r2SCAN gives double perovskite Ba₂TmOsO₆ a unit cell volume (40 atoms) of 573.2 Å³.

PBEsol predicts that CdCuSi (F-43m) has a unit cell volume of 206.5 Å³ and a number of formula units Z of 4.

r2SCAN+rVV10 gives trigonal TiSnS₂Te₂ (P-3m1) a unit cell volume of 153.7 Å³ and a number of formula units Z of 1.

r2SCAN gives TiCu2Si2 (Immm) a unit cell volume of 129.1 Å³ and a number of atoms in the cell of 10.

PBEsol gives HfZrGe2O8 (I-4) a unit cell volume (24 atoms) of 248.1 Å³.

PBEsol predicts that triclinic AgPbBr₃ (P1) has a unit cell volume of 177.6 Å³ and a number of formula units Z of 1.

PBE gives monoclinic ordered Bi₂Sb₂Te₁.₅Se₁.₅ (Cm) a unit cell volume of 913.7 Å³ and a number of atoms in the cell of 28.

HSEsol predicts that triclinic Mg₆Cd₂₃SnSe₃₀ (P1) has a unit cell volume of 1665 Å³ and a number of atoms in the cell of 60.

MACE-MPA-0 (machine-learned potential) gives YAl2N3 (Cmc21) a unit cell volume of 304.1 Å³ and a number of formula units Z of 4.

PET-OMat-S (machine-learned potential) gives orthorhombic Ni₃Cd₃AlAs (Pmm2) a unit cell volume (Z = 1) of 129.8 Å³.

SevenNet-0 (machine-learned potential) predicts that orthorhombic Au₄Al₃ (Fmmm) has a unit cell volume (Z = 4) of 479.5 Å³.

WC predicts that orthorhombic LiLu₂O₃H (Immm) has a unit cell volume of 135.3 Å³ and a number of formula units Z of 2.

r2SCAN predicts that triclinic Ni₇PtGe₈ (P-1) has a unit cell volume (32 atoms) of 439.0 Å³ and a volume per atom of 13.72 Å³.

PET-MAD-S 1.6 (machine-learned potential) gives rhombohedral Si₇C₃Ge₄ (R3m) a unit cell volume (hexagonal axes) of 677.9 Å³ and a number of formula units Z of 3.

PET-OMat-S (machine-learned potential) predicts that monoclinic VTaTe₄ (P2/m) (remark: doubtful: it relaxed to a cell whose proportions differ from the given one's by over 8%) has a unit cell volume (Z = 1) of 174.6 Å³.

PBEsol predicts that ZrTi2N3 (I4/mmm) has a unit cell volume of 123.4 Å³, a number of atoms in the cell of 12 and a volume per atom of 10.28 Å³.

r2SCAN+rVV10 gives Sr2GaBiP (P21/m) a unit cell volume (10 atoms) of 309.2 Å³.

rev-vdW-DF2 gives monoclinic IrSeI (C2/m) a unit cell volume of 300.8 Å³ and a number of atoms in the cell of 12.

PET-MAD-S 1.6 (machine-learned potential) gives orthorhombic Ag₁₂AlSiSb₂ (Fmm2) a unit cell volume (64 atoms) of 1159 Å³.

SevenNet-0+D3(BJ) (machine-learned potential) gives rhombohedral ZnSiN₂ (R-3m) a unit cell volume (hexagonal axes) of 103.1 Å³, a number of formula units Z of 3 and a volume per atom of 8.589 Å³.

PBEsol gives AgLi7O4 (P2/m) a unit cell volume of 148.6 Å³ and a number of atoms in the cell of 12.

PBEsol predicts that CoGe2 (Cmce) has a unit cell volume (24 atoms) of 336.2 Å³.

HSE06 gives orthorhombic Mg₃V₂O₈ (Cmce) a unit cell volume of 572.0 Å³ and a number of formula units Z of 4.

r2SCAN gives cubic V₆PtSi (Pm-3) a unit cell volume of 106.4 Å³ and a number of atoms in the cell of 8.